[r2SCAN] Ba2MgNbO6 (space group Fm-3m): energy above hull (E_hull) = 81 meV per atom, crystal binding energy relative to isolated atoms = 5.87 eV/atom, DOS at the Fermi level = 0.46 per eV per atom, Sommerfeld constant without mass enhancement = 10.7 mJ/(mol K²), volumetric mass density = 5.88 g/cm3
[r2SCAN] Ti4TaNb2 (space group P-1): energy above hull (E_hull) = 57 meV per atom, crystal binding energy relative to isolated atoms = 5.60 eV/atom, DOS at the Fermi level = 1.42 per eV per atom, Sommerfeld constant without mass enhancement = 23.38 mJ/(mol K²), volumetric mass density = 7.54 g/cm3, energy of formation including the spin-orbit interaction = 0.053 eV/atom